| Compound | Space group | Functional | Magnetic moment [μB per formula unit] |
|---|---|---|---|
| TiV4Zn3 | Ibam | PBE | 0.00 |